According to r²SCAN, PbTa4O11 (space group No. 155) has a rate of change of the band gap with pressure of 3.8 meV/GPa, a computed derivative of the band gap with respect to ln V of -0.70 eV, a computed aV (lowest direct gap) of -0.29 eV and an incompressibility K of 183 GPa.
At the r²SCAN level, Ba8ZrTi7O24 (space group I4mm) shows a rate of change of the band gap with pressure of 12.3 meV/GPa, a computed derivative of the band gap with respect to ln V of -1.50 eV and an incompressibility K of 122 GPa.
At the r2SCAN+rVV10 level, Pb(AsF6)F (space group P-1) shows a rate of change of the band gap with pressure of -65.8 meV/GPa, a computed derivative of the band gap with respect to ln V of 2.63 eV, a computed aV (lowest direct gap) of 2.51 eV and an incompressibility K of 39.9 GPa.
According to r2SCAN+U, NaMnCrF6 (space group No. 150) has a rate of change of the band gap with pressure of -38.9 meV/GPa, a computed derivative of the band gap with respect to ln V of 2.22 eV, a computed aV (lowest direct gap) of 2.27 eV, a d(log moment)/d(log volume) of 0.03 and an incompressibility K of 57.0 GPa.
At the r2SCAN+U level, Ca2HfVO6 (space group No. 12) shows a rate of change of the band gap with pressure of -6.3 meV/GPa, a computed derivative of the band gap with respect to ln V of 1.14 eV, a computed aV (lowest direct gap) of 1.01 eV, a d(log moment)/d(log volume) of 0.43 and an incompressibility K of 181 GPa.
According to r2SCAN+U, DyNi(SO4)(OH)3 (space group No. 62) (remark: 4f levels left out; 4f moments left out) has a rate of change of the band gap with pressure of -26.5 meV/GPa, a computed derivative of the band gap with respect to ln V of 2.19 eV, a computed aV (lowest direct gap) of 2.12 eV, a d(log moment)/d(log volume) of 0.01 and an incompressibility K of 82.5 GPa.
According to r2SCAN+rVV10, C11H18EuI2N4O3 (space group No. 2) has a rate of change of the band gap with pressure of -18.4 meV/GPa, a computed derivative of the band gap with respect to ln V of 0.26 eV, a computed aV (lowest direct gap) of 0.24 eV, a d(log moment)/d(log volume) of 0.00 and an incompressibility K of 14.1 GPa.
According to r2SCAN+U, CaMnF4 (space group No. 140) has a rate of change of the band gap with pressure of 98.8 meV/GPa, a computed derivative of the band gap with respect to ln V of -6.89 eV, a computed aV (lowest direct gap) of -6.13 eV, a d(log moment)/d(log volume) of 0.07 and an incompressibility K of 69.7 GPa.
According to r2SCAN+rVV10, Sc(NO3)3 (space group No. 14) has a rate of change of the band gap with pressure of -1.0 meV/GPa, a computed derivative of the band gap with respect to ln V of 0.03 eV, a computed aV (lowest direct gap) of -0.08 eV and an incompressibility K of 28.2 GPa.